Task: estimate the r²SCAN+U shifted to the HSE06 gap result for CrO7SbSr3 (I4mm).
Answer: calculated onset above band gap 1.91 eV, onset of direct absorption at 10 per μm 4.79 eV, direct absorption at 589 nm 0.00 per μm and efficiency of an ideal solar cell 0.5 μm thick by direct absorption 3.9 %

Q: What does r²SCAN+rVV10 shifted to the HSE06 gap give for NaScTe4 (sodium scandium telluride) (P4/nbm)?
A: The calculated onset above band gap is 1.27 eV, the onset of direct absorption at 10 per μm is 1.77 eV and the efficiency of an ideal solar cell 0.5 μm thick by direct absorption is 2.0 %.

Q: What does r²SCAN shifted to the HSE06 gap give for NiAlS2 (I212121)?
A: The calculated onset above band gap is 0.40 eV, the onset of direct absorption at 10 per μm is 2.13 eV and the efficiency of an ideal solar cell 0.5 μm thick by direct absorption is 16.5 %.

Task: estimate the r²SCAN+rVV10 shifted to the HSE06 gap result for Ba2GeSb2 (P2_1/c).
Answer: calculated onset above band gap 0.41 eV, onset of direct absorption at 10 per μm 1.50 eV, direct absorption at 589 nm 39 per μm and efficiency of an ideal solar cell 0.5 μm thick by direct absorption 16.2 %

Task: estimate the r²SCAN shifted to the HSE06 gap result for orthorhombic barium disilicide.
Answer: calculated onset above band gap 0.15 eV, onset of direct absorption at 10 per μm 1.77 eV, direct absorption at 589 nm 19 per μm and efficiency of an ideal solar cell 0.5 μm thick by direct absorption 28.4 %

Task: estimate the r²SCAN+rVV10 shifted to the HSE06 gap result for Rb2Cr2TiSe6 (rubidium chromium titanium selenide) (C2/m).
Answer: calculated onset above band gap 0.18 eV, onset of direct absorption at 10 per μm 1.56 eV, direct absorption at 589 nm 11 per μm and efficiency of an ideal solar cell 0.5 μm thick by direct absorption 27.9 %

Task: estimate the r²SCAN shifted to the HSE06 gap result for ScWN3 (P21/m).
Answer: calculated onset above band gap 0.12 eV, onset of direct absorption at 10 per μm 2.80 eV, direct absorption at 589 nm 0.23 per μm and efficiency of an ideal solar cell 0.5 μm thick by direct absorption 16.7 %

Task: estimate the r²SCAN+rVV10 shifted to the HSE06 gap result for Rb2PmDySe4 (P2/m) (remark: 4f levels left out).
Answer: calculated onset above band gap 0.63 eV, onset of direct absorption at 10 per μm 3.42 eV, direct absorption at 589 nm 0.00 per μm and efficiency of an ideal solar cell 0.5 μm thick by direct absorption 2.4 %